DFT results

Calculations on ZrMo2SiC4 in P3m1 with HSE06 yield a unit cell volume (Z = 1) of 101.6 Å³ and a volume per atom of 12.70 Å³.
With rVV10, we obtain for NiPtTe₄ in C2/m a unit cell volume of 304.4 Å³ and a number of formula units Z of 2.
Calculations on Mo₂Ti₃Si₃C in C222₁ with r2SCAN yield a conventional cell volume (Z = 4) of 483.1 Å³ and a volume per atom of 13.42 Å³.
Calculations on PbSiCSn in R3m with PBEsol yield a volume of the unit cell (hexagonal axes) of 259.5 Å³ and a number of atoms in the cell of 12.
With r2SCAN, we obtain for Ru₇C in P3m1 a volume of the unit cell (80 atoms) of 1003 Å³.
With r2SCAN, we obtain for InMg₂La in P4/mmm a cell volume of 109.5 Å³ and a number of formula units Z of 1.
Calculations on IrLiSi₂O₆ in R3 with HSE06 yield a cell volume V (hexagonal axes) of 254.8 Å³ and a number of formula units Z of 3.
Calculations on monoclinic double perovskite CrSr₂SbO₆ in C2/m with r²SCAN+U yield a unit cell volume of 245.0 Å³ and a number of atoms in the cell of 20.